Within TPSS, In3GaP2Sb2 (R3m) is found to have a density of states N(E) averaged over approximately EF ± 0.2 eV of 0.032 states/eV per atom.